First-principles data

- GdAu2 [P6/mmm]: r2SCAN site magnetic moment (max.) 7.18 μ_B, net magnetization 1.32 T, abs((N_↑ − N_↓)/(N_↑ + N_↓)) at EF 9 %, ferromagnetic stabilization energy relative to the lowest competing magnetic order 12 meV per magnetic atom
- BAl2P2As [Imm2, #44], (1 0 0) surface plane, 9.2 Å thin film: PBEsol surface energy γ 0.9 J m-2
- B1 barium oxide: PBEsol K0 78 GPa; vs measured: bulk modulus = 66.2 GPa (halite, 298 K, isothermal, K' fixed at 5.7)
- K2PoO3 [P63]: r2SCAN computed energy gap 4.0 eV
- LaTc2Ga2C [P4/mmm, #123]: r2SCAN crystallographic density Dx 8.21 g/cm^3, density of states at the Fermi level 0.519 per eV per atom
- SrAlSiH [P3m1, #156], -0.75% (0001) biaxial strain: PET-OMat-S (machine-learned potential) average volume per atom 19 Å^3/atom
- rutile (titanium dioxide), uniaxially strained by +2.4% along [001], zero transverse strain: revPBE computed energy gap 1.8 eV; vs measured: unstrained TiO2 (rutile, P42/mnm): band gap = 3.0 eV
- LaPtIn [P-62m]: isotropic Eliashberg theory in r²SCAN superconducting transition temperature from isotropic Eliashberg theory 1.5 K
- Al2Te2Se [Imm2]: HSEsol computed minimum direct energy gap 2.60 eV, bandgap calculated with spin–orbit coupling (SOC) 2.49 eV, crystallographic density Dx 4.39 g/cm^3, ΔE vs. competing phases 26 meV per atom
- Cd3SeS2 [Cmc21], (110) surface, 18.8 Å film: HSE06@PBE surface electron affinity 4.4 eV
- TiTa2C3 [P-3m1, #164]: rev-vdW-DF2 density of electronic states g(E) within roughly 0.2 eV on either side of the Fermi level 0.313 states/eV per atom
- yttrium fluoride (YF3) [P6_3/mmc, #194]: optB86b-vdW E_form -4.0 eV atom⁻¹; vs measured: YF3 (Pnma): formation enthalpy = -1718.4 kJ/mol (298 K)